Computed values

Experimentally, YMn2O5 (phase not stated) has an ordered moment of 2.78 μB (for Mn, 4.2 K, Mn4+ site, helical order, neutron diffraction). With hybrid DFT (HSE06), we obtain for mullite-type YMn2O5 a largest atomic moment of 3.25 μB, a magnetisation of 0.00 T and a lead of parallel spins over the best other order of -15 meV per magnetic atom.

Calculations on Rb2Cu2Cl5 (space group #62) with hybrid DFT (HSE06) (remark: the magnetic order is undecided) yield a largest atomic moment of 0.67 μB, a magnetisation of 0.04 T and a lead of parallel spins over the best other order of 0.0 meV per magnetic atom.

With r2SCAN+U+rVV10, we obtain for fingerite (Cu11V6O26) (remark: the magnetic order is undecided) a largest atomic moment of 0.72 μB, a magnetisation of 0.02 T and a lead of parallel spins over the best other order of -9 meV per magnetic atom.

With DFT (r2SCAN), we obtain for Co3Rh5 (space group #194) a largest atomic moment of 2.19 μB, a magnetisation of 0.00 T, a size of the spin polarisation at Fermi level of 0.00 % and a lead of parallel spins over the best other order of -14 meV per magnetic atom.

Calculations on Lu2In (space group #194) with DFT (r2SCAN) (remark: the magnetic order is undecided) yield a largest atomic moment of 0.13 μB, a magnetisation of 0.06 T, a size of the spin polarisation at Fermi level of 36 % and a lead of parallel spins over the best other order of 1 meV per magnetic atom.

Calculations on Y2PtGeRu2O12 (space group P312) with r2SCAN+rVV10 yield a largest atomic moment of 1.55 μB, a magnetisation of 0.00 T and a lead of parallel spins over the best other order of -21 meV per magnetic atom.

With DFT (r2SCAN), we obtain for Cu3RuO4 (space group #65) a largest atomic moment of 1.10 μB, a magnetisation of 0.00 T, a size of the spin polarisation at Fermi level of 0.00 % and a lead of parallel spins over the best other order of -8 meV per magnetic atom.

Calculations on Li4Cr5Ti3O16 (space group #8) with r2SCAN+U yield a largest atomic moment of 2.47 μB, a magnetisation of 0.59 T and a lead of parallel spins over the best other order of 1 meV per magnetic atom.

Calculations on BaLa5Ir3 (space group Pnma) with DFT (r2SCAN) yield a largest atomic moment of 0.16 μB, a magnetisation of 0.00 T, a size of the spin polarisation at Fermi level of 0.00 % and a lead of parallel spins over the best other order of -6 meV per magnetic atom.

Calculations on PdCr2O6 (space group #10) with DFT (r2SCAN) (remark: the magnetic order is undecided) yield a largest atomic moment of 1.83 μB, a magnetisation of 0.00 T, a size of the spin polarisation at Fermi level of 0.00 % and a lead of parallel spins over the best other order of -3.3 meV per magnetic atom.

With DFT (r2SCAN), we obtain for Fe3B2 (space group #127) a largest atomic moment of 2.67 μB, a magnetisation of 1.90 T, a size of the spin polarisation at Fermi level of 32 % and a lead of parallel spins over the best other order of 125 meV per magnetic atom.

With DFT (r2SCAN), we obtain for spinel Ni2CoO4 (space group #227) a largest atomic moment of 2.69 μB, a magnetisation of 0.17 T, a size of the spin polarisation at Fermi level of 100 % and a lead of parallel spins over the best other order of -236 meV per magnetic atom.

With r2SCAN+U, we obtain for MgNiGe2O6 (space group #146) a largest atomic moment of 1.70 μB, a magnetisation of 0.00 T and a lead of parallel spins over the best other order of -2 meV per magnetic atom.

Calculations on BaSrTiF6 (space group P2/c) with r2SCAN+U yield a largest atomic moment of 1.38 μB, a magnetisation of 0.00 T and a lead of parallel spins over the best other order of -1 meV per magnetic atom.

Calculations on Zr3Fe8Al (space group #160) with DFT (r2SCAN) yield a largest atomic moment of 2.50 μB, a magnetisation of 1.01 T, a size of the spin polarisation at Fermi level of 11 % and a lead of parallel spins over the best other order of 27 meV per magnetic atom.

Calculations on Mn2Sc2S5 (space group #82) with r2SCAN+rVV10 yield a largest atomic moment of 4.23 μB, a magnetisation of 0.00 T and a lead of parallel spins over the best other order of -154 meV per magnetic atom.

With DFT (r2SCAN), we obtain for Fe3Zn10 (space group #42) a largest atomic moment of 2.84 μB, a magnetisation of 0.47 T, a size of the spin polarisation at Fermi level of 50 % and a lead of parallel spins over the best other order of 6 meV per magnetic atom.

Calculations on Gd2Hg (space group #139) with r2SCAN+rVV10 yield a largest atomic moment of 7.47 μB, a magnetisation of 2.24 T, a size of the spin polarisation at Fermi level of 16 % and a lead of parallel spins over the best other order of 42 meV per magnetic atom.

With r2SCAN+U, we obtain for Li5VSi2O8 (space group #5) (remark: the magnetic order is undecided) a largest atomic moment of 1.46 μB, a magnetisation of 0.14 T and a lead of parallel spins over the best other order of 0.0 meV per magnetic atom.

With DFT (r2SCAN), we obtain for Fe26Pt3 (space group R3m) a largest atomic moment of 3.18 μB, a magnetisation of 2.38 T, a size of the spin polarisation at Fermi level of 67 % and a lead of parallel spins over the best other order of 50 meV per magnetic atom.

Calculations on AgRuO4 (space group I41/a) with DFT (r2SCAN) yield a largest atomic moment of 0.26 μB, a magnetisation of 0.00 T, a size of the spin polarisation at Fermi level of 0.00 % and a lead of parallel spins over the best other order of -7 meV per magnetic atom.

Calculations on Fe3VO6 (space group #73) with r2SCAN+U (remark: the magnetic order is undecided) yield a largest atomic moment of 3.95 μB and a magnetisation of 0.34 T.

With DFT (r2SCAN), we obtain for Ti6AuZn (space group #225) (remark: the magnetic order is undecided) a largest atomic moment of 0.85 μB, a magnetisation of 0.19 T, a size of the spin polarisation at Fermi level of 23 % and a lead of parallel spins over the best other order of -2 meV per magnetic atom.

Calculations on TaCo3 (space group Pmma) with DFT (r2SCAN) (remark: the magnetic order is undecided) yield a largest atomic moment of 1.89 μB, a magnetisation of 1.06 T, a size of the spin polarisation at Fermi level of 22 % and a lead of parallel spins over the best other order of 1 meV per magnetic atom.

With DFT (r2SCAN), we obtain for Nb3Mn3ZnSi2 (space group #62) (remark: the magnetic order is undecided) a largest atomic moment of 3.23 μB, a magnetisation of 0.00 T, a size of the spin polarisation at Fermi level of 0.00 % and a lead of parallel spins over the best other order of -2 meV per magnetic atom.

With r2SCANh, we obtain for Zn3Mn5O8 (space group I-43m) a largest atomic moment of 4.00 μB, a magnetisation of 0.00 T and a lead of parallel spins over the best other order of -149 meV per magnetic atom.

With DFT (r2SCAN), we obtain for MnFeGa (space group #123) a largest atomic moment of 3.15 μB, a magnetisation of 1.67 T, a size of the spin polarisation at Fermi level of 4 % and a lead of parallel spins over the best other order of 9 meV per magnetic atom.

Calculations on HfMnFe4 (space group F-43m) with DFT (r2SCAN) yield a largest atomic moment of 3.61 μB, a magnetisation of 1.67 T, a size of the spin polarisation at Fermi level of 3 % and a lead of parallel spins over the best other order of 131 meV per magnetic atom.

With r2SCAN+U+rVV10, we obtain for CuMn2WO6 (space group #1) (remark: the magnetic order is undecided) a largest atomic moment of 4.08 μB, a magnetisation of 0.00 T and a lead of parallel spins over the best other order of -42.9 meV per magnetic atom.

With r2SCAN+U, we obtain for Cu3Be2B6O14 (space group #215) (remark: the magnetic order is undecided) a largest atomic moment of 0.68 μB, a magnetisation of 0.00 T and a lead of parallel spins over the best other order of 0.0 meV per magnetic atom.

With DFT (r2SCAN), we obtain for TiTaC (space group #156) (remark: the magnetic order is undecided) a largest atomic moment of 0.14 μB, a magnetisation of 0.15 T and a size of the spin polarisation at Fermi level of 35 %.

Calculations on Cu2VO5 (space group #58) with hybrid DFT (HSE06) (remark: the magnetic order is undecided) yield a largest atomic moment of 0.76 μB and a magnetisation of 0.00 T.